Computed values

With r2SCAN+rVV10, we obtain for cadmium selenate [Pmn2$_{1}$, orthorhombic] a cell volume V (Z = 2) of 158.3 Å³.
Calculations on VMo$_{6}$ [R$\bar{3}$m, rhombohedral] with N12 yield a cell volume (hexagonal axes) of 317.2 Å³ and a number of formula units Z of 3.
With r²SCAN, we obtain for SmErPt [Pnma, orthorhombic] a unit cell volume of 299.9 Å³, a number of atoms in the cell of 12 and a volume per atom of 24.99 Å³.
With SevenNet-l3i5 (machine-learned potential), we obtain for PdRh$_{3}$Ni$_{4}$As$_{2}$P$_{2}$ [Pmm2, orthorhombic] a cell volume V (12 atoms) of 156.1 Å³.
Calculations on PbMg$_{2}$Cl$_{6}$ [P$\bar{3}$1m, trigonal] with r²SCAN yield a cell volume (9 atoms) of 225.7 Å³ and a volume per atom of 25.08 Å³.
Calculations on potassium cyanide [R3m, rhombohedral] with BEEF-vdW yield a unit cell volume (hexagonal axes, 9 atoms) of 189.8 Å³ and a volume per atom of 21.09 Å³.
Calculations on fcc gold with MACE-MPA-0 (machine-learned potential) yield a cell volume V (4 atoms) of 72.33 Å³ and a volume per atom of 18.08 Å³.
With GGA-PBEsol, we obtain for Ti$_{2}$GaO [P6$_{3}$/mmc, hexagonal] a cell volume of 100.1 Å³ and a number of atoms in the cell of 8.